Calculated properties

Within DFT (r2SCAN), Ra$_2$InRuO$_6$ in Fm-3m is found to have a principal EFG component V$_{zz}$ at the Ra site of 0.60 ×10²¹ V/m², a η of the EFG at Ra of 0.00, a principal EFG component V$_{zz}$ at the In site of -0.014 ×10²¹ V/m², a η of the EFG at In of 0.00, a magnitude of C$_Q$(In) of 0.255 MHz and a highest ν$_{NQR}$(In) of 0.042 MHz. Within r2SCAN+rVV10, La$_4$YP$_5$ in I4/m is found to have a CIELAB lightness of 63, an a* of 3, a CIELAB b* of 0.00 and a C*$_{ab}$ of 3. Within PET-OMAD-S (machine-learned potential), In$_4$AlAs$_5$ in R3m is found to have a minimum optical phonon frequency ω$_{min}$ at the Γ point (imaginary modes negative) of 31.18 cm-1. Within r2SCAN+rVV10 with the gap of HSE06, with independent particles, Li$_2$PbGeS$_4$ in I-42m is found to have a film extinction coefficient at 193 nm of 1.36 and a Re(ñ) of the film at 193 nm of 2.32. Within DFT (r2SCAN), HfZn8 in I4/mmm is found to have a 5d-projected electron count per Hf site in the occupied bands of 4.2, a mean energy of the filled hafnium 5d states measured from the Fermi level of -2.30 eV, a 3d-projected electron count per Zn site in the occupied bands of 10 and a mean energy of the filled zinc 3d states measured from the Fermi level of -7.85 eV. Within PBEsol+D3(BJ), BaRaCaSeO$_6$ in F-43m is found to have a minimum optical phonon frequency ω$_{min}$ at the Γ point (imaginary modes negative) of 109.9 cm-1, an average high-frequency dielectric constant of 4.279, an isotropically averaged refractive index n(λ → ∞) of 2.069 and a Δn (n$_e$ − n$_o$) of 0.000. C$_{15}$H$_7$BBr$_4$F$_2$N$_2$ in C2/c was studied in r2SCAN+rVV10, where its principal EFG component V$_{zz}$ at the B site equals 0.028 ×10²¹ V/m², its η of the EFG at B equals 0.87, its magnitude of C$_Q$(B) equals 0.027 MHz, its highest ν$_{NQR}$(B) equals 0.015 MHz, its principal EFG component V$_{zz}$ at the N site equals 4.51 ×10²¹ V/m² and its η of the EFG at N equals 0.57. AgBSe$_2$ in C2/m was studied in r2SCAN+rVV10 shifted to the HSE06 gap, where its calculated onset energy in excess of the band gap E$_g$ equals 0.80 eV, its E$_{onset}$ (direct absorption, α = 10/μm) equals 3.19 eV, its linear absorption coefficient (direct transitions, 589 nm) equals 0.020 per μm and its theoretical maximum power conversion efficiency of a 0.5 μm thick solar cell from direct absorption equals 9.3 %. Within r2SCAN+rVV10, MnPSe$_4$ in C2/m is found to have a manganese site moment of 2.89 μ_B and a phosphorus site moment of -0.04 μ_B. Within PET-MAD-S 1.6 (machine-learned potential), In5PAs2Sb2 in Imm2 (+2.4% shear strain between [100] and [001]) is found to have a minimum optical phonon frequency ω$_{min}$ at the Γ point (imaginary modes negative) of 39.96 cm-1. Within DFT (r2SCAN), the Si$_2$BAs (001) surface in I-42d (terminated by half a plane of BAs over 2 Si, from the bulk band edges) is found to have a surface electron affinity χ of 4.79 eV. Ta6Mo5Pd in Immm was studied in DFT (r2SCAN), where its V/N equals 16.6 A^3/atom. Within DFT (r2SCAN), YZrCu in P4/nmm is found to have a spectral position of the reflectivity minimum of 480 nm and a reflectance R(λ$_{dip}$) of 45 %. Ca$_5$Ga$_2$Al in I4/mcm was studied in DFT (r2SCAN), where its average atomic basin volume of calcium from Bader analysis equals 17.7 Å^3, its average atomic basin volume of gallium from Bader analysis equals 41.6 Å^3 and its average atomic basin volume of aluminum from Bader analysis equals 67.5 Å^3. the Nb$_8$Ru (110) surface in I4/mmm (terminated by 3 Nb over 3 Nb) was studied in DFT (r2SCAN), where its WF equals 4.67 eV. Within r2SCAN with HSE06 band edges, substitutional Li on the Mg site in Mg$_3$ZnO$_4$ in P-43m (remark: further charges may be stable) is found to have a N$_{unpaired}$ (q = 0) of 1 and a N$_{unpaired}$ (q = -1) of 0.00. A-lanthanum oxide (+1% biaxial strain in the (11-20) plane) was studied in DFT (PBEsol), where its length of lattice vector a equals 3.924 Å, its cell parameter along the c axis equals 6.096 Å, its volumetric mass density equals 6.721 g cm⁻³, its average nearest-neighbor distance equals 2.418 Å, its shortest O nearest-neighbour distance equals 2.350 Å and its longest O–X distance (X = first-shell neighbor) equals 2.741 Å. Experimentally, unstrained La2O3 (P-3m1) has a density of 6.51 g/cm³ (approximate). Experimentally, unstrained La2O3 (hexagonal, P-3m1) has a = 3.937, c = 6.13 Å. Ni$_6$InAs in P4/mmm was studied in DFT (r2SCAN), where its 4s-projected electron count per As site in the occupied bands equals 1.7, its mean energy of the filled arsenic 4s states measured from the Fermi level equals -12.60 eV, its 4p-projected electron count per As site in the occupied bands equals 3.7 and its mean energy of the filled arsenic 4p states measured from the Fermi level equals -5.78 eV. A neutral Sr vacancy in SrCo$_2$Ge$_2$ in I4/mmm (Sr-rich) was studied in DFT (r2SCAN), where its unrelaxed defect formation energy equals 3.75 eV and its net moment change equals 0.0 μ_B. C$_8$H$_{12}$Li$_2$N$_2$O$_{13}$ in P2$_1$/m was studied in r2SCAN+rVV10 shifted to the HSE06 gap, where its long-wavelength refractive index equals 1.67, its high-frequency dielectric constant ε$_∞$ equals 2.80, its refractive index at 589 nm equals 1.71, its optical anisotropy Δn in the long-wavelength limit equals 0.329, its Δn at 589 nm equals 0.356 and its Abbe coefficient equals 27. BaO2 in Pnma was studied in DFT (r2SCAN), where its Froehlich coupling parameter of the electron polaron equals 5.82 and its averaged LO-phonon energy E$_{LO}$ equals 40 meV. BiSb$_2$Te$_4$ in R-3m was studied in r2SCAN+rVV10, where its absorptive part of the interband relative permittivity at 3 eV equals 9.3 and its absorptive part of the interband relative permittivity at 5 eV equals 2.1. YbNiSb in F-43m was studied in r2SCAN+rVV10, where its volumetric mass density equals 9.46 g cm⁻³, its energy relative to the most stable decomposition products equals 57 meV per atom, its cohesive energy of the solid equals 4.10 eV/atom and its density of states at the Fermi level equals 2.05 per eV per atom. The (110) surface of LaScF6 in Fm-3m (ending in 2 F over LaScF2, from the bulk band edges) was studied in DFT (r2SCAN), where its surface electron affinity χ equals 2.59 eV.